According to PBEsol, Hf6Mg3N14Na3Ta2 [R3, rhombohedral] has a calculated bandgap energy of 0.0 eV. According to r²SCAN, Ba2IrLaO6 [C2/m, monoclinic] has a calculated bandgap energy of 0.0 eV. According to BEEF-vdW, LaSi2Zn [P2_1/m, monoclinic] (under uniaxial strain of -0.75% in the [100] direction) has a calculated bandgap energy of 0.0 eV. According to r²SCAN, V4MnRu [P4/mmm] has a calculated bandgap energy of 0.0 eV. According to HSE06, AlF7Na2V [Imma, orthorhombic] has a calculated bandgap energy of 3.5 eV. At the G0W0 with spin-orbit coupling level, BiO4Sc [I4_1md, tetragonal] shows a calculated bandgap energy of 1.7 eV. At the HSE06 level, BaAlBSnO6 [R3] shows a calculated bandgap energy of 5.0 eV. At the MS2 level, AlB8Nb2Ta [P6/mmm, hexagonal] shows a calculated bandgap energy of 0.0 eV.